At the strained cells' levels (r2SCAN, without spin-orbit coupling) level, In$_2$HgTe$_4$ (P$\bar{4}$2m) (temperature: 600, bands: hse06, carriers: holes, doping: 19) shows a holes' deformation potential of 1.5 eV.